1. Ti3Fe6In2Ga [Immm, No. 71]: r2SCAN meta-GGA (remark: doubtful) density of electronic states g(E) within roughly 0.4 eV on either side of the Fermi level 0.765 states/eV per atom, spin polarization around the Fermi energy -33.79 %, Voigt–Reuss–Hill shear modulus 31.64 GPa, Hill Young's modulus EH 87.07 GPa, largest normal-mode wavenumber at the simulation cell's Brillouin-zone center 286.4 cm-1, largest on-site spin moment 2.654 μ_B
2. BiPd2F8 [C2/m, No. 12]: r2SCAN+rVV10 elastic tensor component C11 74.7 GPa, elastic tensor component C12 45.9 GPa, elastic tensor component C13 31.5 GPa, elastic tensor component C22 149 GPa, elastic tensor component C23 40.9 GPa, elastic tensor component C33 73.6 GPa